Calculated properties

Lu₄O₅ [P1] by r²SCAN => unit-cell volume 391.8 Å³, number of formula units Z 3
AgTe₃ [Im3̄m] by PBEsol => unit-cell volume (Z = 2) 217.7 Å³
Br₃F [Cmc2₁] by LDA => unit-cell volume 377.4 Å³, number of formula units Z 4
Li2BeH4 [R-3] by r²SCAN => unit-cell volume (hexagonal axes, Z = 18) 1695 Å³, volume per atom 13.45 Å³
wurtzite BP [P63mc] by PBE => unit-cell volume (4 atoms) 46.98 Å³
Sr₂Ir₄SnAs₃ [P4̄m2] by r²SCAN => unit-cell volume 194.2 Å³, number of formula units Z 1
Ba₂RhCu₂ [R3̄m] by HSE12 => unit-cell volume (hexagonal axes) 479.7 Å³, number of atoms in the cell 15
Li₂Cu [R3m] by PW91 => unit-cell volume (hexagonal axes) 129.7 Å³, number of atoms in the cell 9, volume per atom 14.41 Å³
germanium(IV) nitride [P6₃/mmc] by r²SCAN => unit-cell volume 159.9 Å³, number of formula units Z 2
cobalt aluminide [P2₁3] by SevenNet-l3i5 (machine-learned potential) => unit-cell volume 98.45 Å³, number of atoms in the cell 8
O'3-sodium nickelate [C2/m] by PBEsol => unit-cell volume (Z = 2) 78.75 Å³
VCuAl₂ [P4/mmm] by LDA => unit-cell volume 51.92 Å³, number of formula units Z 1
Fe₂CoPd [P4/mmm] by LDA => unit-cell volume (4 atoms) 46.42 Å³
AgCu₂S₂O₁₀ [C2/m] by PET-OMat-S (machine-learned potential) => unit-cell volume (30 atoms) 409.0 Å³
Cs₂Zn₃N₂O [P6/mmm] by SevenNet-l3i5 (machine-learned potential) => unit-cell volume 234.3 Å³, number of formula units Z 1
NbCu2Al [P63/mmc] by r2SCAN+D3(BJ)-ATM => unit-cell volume (Z = 2) 112.5 Å³
magnesium orthosilicate [Fd3̄m] by LDA+U => unit-cell volume 510.7 Å³, number of atoms in the cell 56
MgCdSe₂ [P4̄m2] by HSE06 => unit-cell volume 110.6 Å³, number of formula units Z 1
D023 hafnium trialuminide by r²SCAN => unit-cell volume (16 atoms) 269.2 Å³, volume per atom 16.83 Å³
La₂MnN₄ [Pnma] by r²SCAN => unit-cell volume 401.5 Å³, number of atoms in the cell 28, volume per atom 14.34 Å³
Mg₂Rh₆C [Fm3̄m] by rev-vdW-DF2 => unit-cell volume 497.6 Å³, number of formula units Z 4
Y₂Sc₃InN₆ [Cm] by PET-OMAD-S+D3(BJ) (machine-learned potential) => unit-cell volume 291.5 Å³, number of atoms in the cell 24
AlB₄N₃P₂ [Imm2] by PET-MAD-S 1.6 (machine-learned potential) => unit-cell volume 187.6 Å³, number of formula units Z 2, volume per atom 9.379 Å³
In₂AlAs₃ [P3m1] by LDA => unit-cell volume (6 atoms) 153.0 Å³
In2Ga2P3As [Cmm2] by r²SCAN => unit-cell volume 376.4 Å³, number of atoms in the cell 16
La5Mn3In2 [I213] by PBE => unit-cell volume 1108 Å³, number of formula units Z 4
Ga₃AlBAs₅ [R3m] by r²SCAN => unit-cell volume (hexagonal axes) 630.5 Å³, number of atoms in the cell 30
Ni₄Ag [C2/m] by BEEF-vdW => unit-cell volume 126.2 Å³, number of atoms in the cell 10
Mg2EuAs2 [P-3m1] by r²SCAN => unit-cell volume (5 atoms) 120.4 Å³, volume per atom 24.07 Å³
IrCo2 [I4/mcm] by PBE => unit-cell volume 163.0 Å³, number of formula units Z 4
1T-NbSe2 [P-3m1] by GFN1-xTB (tight binding) => unit-cell volume (Z = 1) 51.79 Å³
La₄SnSe₂S [I4/mmm] by PET-OMat-S (machine-learned potential) => unit-cell volume 473.1 Å³, number of atoms in the cell 16